First-principles data

## Co₂Fe₂Pd, slab model of the (101) surface, ≈11-Å-thick layer with the outermost Co substituted by Ir, indices in the ordered crystal's lattice basis
LDA results
work function: 4.78 eV

## BaInPt₂Sn in P2₁/m, (001)-oriented surface, half a layer of Ba termination above Pt
r²SCAN results
work function: 2.07 eV

## Ti3NbAl2 in P-3m1, (10-12) surface
r²SCAN results
work function: 4.33 eV

## antiperovskite NNd₃Pb, (210)-oriented surface
r²SCAN results
work function: 2.88 eV

## GeHfZr₂ in P4₂/n, (101)-oriented surface
r²SCAN results
work function: 3.57 eV

## O₄PdSb in Cmmm, (010)-oriented surface
r²SCAN+rVV10 results
work function: 6.56 eV

## AgCuZnGeTe4 in I-4, (110) surface, ending in AgCuTe2 over Te
r²SCAN+rVV10 results
work function: 5.31 eV

## Ni₂RhTe₆ in P3̄1m, (101̄2)-oriented surface, half a layer of Te termination above Ni, 2 Te and Rh
r²SCAN+rVV10 results
work function: 4.72 eV

## C₅TaTi₄ in I4/m, (001)-oriented surface, t_film = 8.7 Å
MS-B86bl results
work function: 3.87 eV

## C₂Nb₂Th in C2/c, (100)-oriented surface
r²SCAN results
work function: 3.60 eV

## InPt₂Sc, slab model of the (110) surface, ~9 Å thick, outermost In replaced by Ga
HSE06 results
work function: 4.11 eV

## Pd₄Zr₃ in R3̄, (101̄1)-oriented surface, Pd termination above Zr
r²SCAN results
work function: 3.66 eV